Computed values

Task: estimate the r2SCAN+U result for Sr6MnIn(BO3)6 in P-1.
Answer: one-dimensional rms displacement of Sr atoms at 298 K 0.083 Å, one-dimensional rms displacement of Mn atoms at 298 K 0.067 Å, one-dimensional rms displacement of In atoms at 298 K 0.069 Å, one-dimensional rms displacement of B atoms at 298 K 0.076 Å and one-dimensional rms displacement of O atoms at 298 K 0.090 Å

Task: estimate the r2SCAN result for double perovskite RuTbSr2O6.
Answer: one-dimensional rms displacement of Sr atoms at 298 K 0.088 Å, one-dimensional rms displacement of Tb atoms at 298 K 0.063 Å, one-dimensional rms displacement of Ru atoms at 298 K 0.054 Å and one-dimensional rms displacement of O atoms at 298 K 0.090 Å

Task: estimate the r2SCAN+U result for cobalt(II) orthoborate in #18.
Answer: one-dimensional rms displacement of Co atoms at 298 K 0.073 Å, one-dimensional rms displacement of B atoms at 298 K 0.070 Å and one-dimensional rms displacement of O atoms at 298 K 0.077 Å

Task: estimate the r2SCAN result for Eu2H3Br in #164.
Answer: one-dimensional rms displacement of Eu atoms at 298 K 0.099 Å, one-dimensional rms displacement of H atoms at 298 K 0.169 Å and one-dimensional rms displacement of Br atoms at 298 K 0.113 Å

Task: estimate the r2SCAN result for BiAgSr2O6 in #14.
Answer: one-dimensional rms displacement of Ag atoms at 298 K 0.076 Å, one-dimensional rms displacement of Sr atoms at 298 K 0.096 Å, one-dimensional rms displacement of Bi atoms at 298 K 0.073 Å and one-dimensional rms displacement of O atoms at 298 K 0.102 Å

Q: What does r2SCAN give for HfCrCuS4 in #74?
A: The one-dimensional rms displacement of Cu atoms at 298 K is 0.102 Å, the one-dimensional rms displacement of Cr atoms at 298 K is 0.078 Å, the one-dimensional rms displacement of Hf atoms at 298 K is 0.091 Å and the one-dimensional rms displacement of S atoms at 298 K is 0.082 Å.

Task: estimate the r2SCAN result for aluminum orthoarsenate in #65.
Answer: one-dimensional rms displacement of Al atoms at 298 K 0.056 Å, one-dimensional rms displacement of As atoms at 298 K 0.046 Å and one-dimensional rms displacement of O atoms at 298 K 0.060 Å

Task: estimate the r2SCAN result for Li6Sr3Ta2O11 in Pmma.
Answer: one-dimensional rms displacement of Li atoms at 298 K 0.113 Å, one-dimensional rms displacement of Sr atoms at 298 K 0.076 Å, one-dimensional rms displacement of Ta atoms at 298 K 0.061 Å and one-dimensional rms displacement of O atoms at 298 K 0.085 Å